Computed values

According to r2SCAN+U, Ca3Cu2F2O4 (I4/mmm) has an E_hull of 69 meV/atom and a mass density of 4.28 g/cm3.